DFT results

[DFT (r2SCAN)] tetragonal intermetallic Mg2IrIn in I-4m2: DOS at EF with SOC = 0.34 per eV per atom
[DFT (r2SCAN)] Sr3ZnSn3 in C2/m: DOS at EF with SOC = 0.18 per eV per atom
[DFT (r2SCAN)] orthorhombic intermetallic SrMgPt2Ga4 in Amm2: DOS at EF with SOC = 0.30 per eV per atom